Calculations on tetragonal ZnCo$_2$Ti$_5$Zr$_2$ (space group No. 127) with DFT-r2SCAN yield a mean atoms-in-molecules (AIM) basin volume for Zr of 19.5 Å³, a mean atoms-in-molecules (AIM) basin volume for Ti of 12.9 Å³, a mean atoms-in-molecules (AIM) basin volume for Co of 20.4 Å³ and a mean atoms-in-molecules (AIM) basin volume for Zn of 22.0 Å³.
Calculations on monoclinic Sn$_5$Zn$_2$Sr$_5$ (space group No. 12) with DFT-r2SCAN yield a mean atoms-in-molecules (AIM) basin volume for Sr of 21.7 Å³, a mean atoms-in-molecules (AIM) basin volume for Zn of 23.5 Å³ and a mean atoms-in-molecules (AIM) basin volume for Sn of 45.3 Å³.
Calculations on CsSmTiS4 (space group P21/m) with r2SCAN+rVV10 yield a mean atoms-in-molecules (AIM) basin volume for Cs of 38.9 Å³, a mean atoms-in-molecules (AIM) basin volume for Sm of 18.2 Å³, a mean atoms-in-molecules (AIM) basin volume for Ti of 9.8 Å³ and a mean atoms-in-molecules (AIM) basin volume for S of 32.8 Å³.
With r2SCAN+U+rVV10, we obtain for MnGe2Cl6 (space group C2/m) a mean atoms-in-molecules (AIM) basin volume for Mn of 11.4 Å³, a mean atoms-in-molecules (AIM) basin volume for Ge of 17.5 Å³ and a mean atoms-in-molecules (AIM) basin volume for Cl of 27.4 Å³.
With DFT-r2SCAN, we obtain for orthorhombic Sn$_3$Sc (space group No. 63) a mean atoms-in-molecules (AIM) basin volume for Sc of 13.1 Å³ and a mean atoms-in-molecules (AIM) basin volume for Sn of 28.5 Å³.
Calculations on Mg3InSn4 (space group P4/mmm) with DFT-r2SCAN yield a mean atoms-in-molecules (AIM) basin volume for Mg of 8.1 Å³, a mean atoms-in-molecules (AIM) basin volume for In of 27.1 Å³ and a mean atoms-in-molecules (AIM) basin volume for Sn of 35.9 Å³.
With r2SCAN+rVV10, we obtain for Ba2MnHfTe5 (space group Cmc21) a mean atoms-in-molecules (AIM) basin volume for Ba of 28.2 Å³, a mean atoms-in-molecules (AIM) basin volume for Mn of 16.3 Å³, a mean atoms-in-molecules (AIM) basin volume for Hf of 15.7 Å³ and a mean atoms-in-molecules (AIM) basin volume for Te of 43.8 Å³.
Calculations on triclinic Mo$_2$Nb$_3$Ta$_4$ (space group No. 2) with DFT-r2SCAN yield a mean atoms-in-molecules (AIM) basin volume for Ta of 17.6 Å³, a mean atoms-in-molecules (AIM) basin volume for Nb of 16.4 Å³ and a mean atoms-in-molecules (AIM) basin volume for Mo of 18.5 Å³.
Calculations on hexagonal FeZrP (space group No. 189) with DFT-r2SCAN yield a mean atoms-in-molecules (AIM) basin volume for Zr of 12.9 Å³, a mean atoms-in-molecules (AIM) basin volume for Fe of 12.6 Å³ and a mean atoms-in-molecules (AIM) basin volume for P of 17.9 Å³.
With DFT-r2SCAN, we obtain for tetragonal PdRh$_2$La$_4$ (space group No. 122) a mean atoms-in-molecules (AIM) basin volume for La of 23.9 Å³, a mean atoms-in-molecules (AIM) basin volume for Rh of 30.2 Å³ and a mean atoms-in-molecules (AIM) basin volume for Pd of 30.1 Å³.
With DFT-r2SCAN, we obtain for TaVSb4 (space group Cm) a mean atoms-in-molecules (AIM) basin volume for Ta of 16.3 Å³, a mean atoms-in-molecules (AIM) basin volume for V of 11.9 Å³ and a mean atoms-in-molecules (AIM) basin volume for Sb of 25.7 Å³.
Calculations on monoclinic UPbTl$_2$Se$_4$ (space group No. 10) with r2SCAN+rVV10 yield a mean atoms-in-molecules (AIM) basin volume for Tl of 31.4 Å³, a mean atoms-in-molecules (AIM) basin volume for Pb of 25.5 Å³, a mean atoms-in-molecules (AIM) basin volume for U of 21.4 Å³ and a mean atoms-in-molecules (AIM) basin volume for Se of 32.8 Å³.
Calculations on monoclinic MoNb$_2$TaTi (space group No. 11) with DFT-r2SCAN yield a mean atoms-in-molecules (AIM) basin volume for Ti of 11.6 Å³, a mean atoms-in-molecules (AIM) basin volume for Ta of 19.2 Å³, a mean atoms-in-molecules (AIM) basin volume for Nb of 17.4 Å³ and a mean atoms-in-molecules (AIM) basin volume for Mo of 20.6 Å³.
Calculations on tetragonal AlCa$_2$O$_3$F (space group No. 129) with DFT-r2SCAN yield a mean atoms-in-molecules (AIM) basin volume for Ca of 11.5 Å³, a mean atoms-in-molecules (AIM) basin volume for Al of 3.2 Å³, a mean atoms-in-molecules (AIM) basin volume for O of 13.4 Å³ and a mean atoms-in-molecules (AIM) basin volume for F of 14.9 Å³.
With DFT-r2SCAN, we obtain for rhombohedral Pt$_3$MnCa$_2$ (space group No. 166) a mean atoms-in-molecules (AIM) basin volume for Ca of 13.0 Å³, a mean atoms-in-molecules (AIM) basin volume for Mn of 13.2 Å³ and a mean atoms-in-molecules (AIM) basin volume for Pt of 24.4 Å³.
With DFT-r2SCAN, we obtain for hexagonal Zn$_3$Au$_2$La (space group No. 191) a mean atoms-in-molecules (AIM) basin volume for La of 22.4 Å³, a mean atoms-in-molecules (AIM) basin volume for Au of 22.2 Å³ and a mean atoms-in-molecules (AIM) basin volume for Zn of 16.0 Å³.